First-principles data

Formula; Space group; Theory; Remark; Magnetic moment per formula unit [μB]
F7 Nb1 Sr1; P312; r²SCAN; -; 0.00
Cr2 In1 Ni1; C2/m; r²SCAN; -; 0.03
Ni1 O11 P4; P-1; r2SCAN+U; -; 2.00
F1 Na2 O3 V1; Pnma; PBE+U; -; 0.00
K2 S1; P63/mmc; r2SCAN+rVV10; -; 0.00
Cu2 Mg5 O7; C2/m; optB86b-vdW; another spin order may be lower; 1.22
La4Si4O13; Pc; r²SCAN; -; 0.00
Al2 Co1; P-3m1; PBE; other calculations of this phase find no net moment; 1.38
KTaSi2O7; P4bm; r²SCAN; -; 0.00
Al6 Co1; R-3m; PBEsol; -; 0.44
Be4 Pd3 Rh1; Im-3m; r²SCAN; -; 0.00
Ag2 Mg1 Mn2 O6; R-3; rSCAN; -; 6.00
O7 Ru1 Si2; P21/m; r2SCAN+rVV10; the magnetic order is undecided; 0.00
PbBiO2F; Pnma; r2SCAN+rVV10; -; 0.00
C3 Hf3 Sc1; P2/m; r2SCAN+rVV10; -; 0.00
Os2 Ti1 Zr1; P4/mmm; r²SCAN; -; 0.00